According to DFT (PBEsol), MnCu2Ga (P4/mmm) (remark: not the ground state; doubtful: it relaxed to a cell whose proportions differ from the given one's by over 8%) has a unit-cell volume (4 atoms) of 48.64 Å³.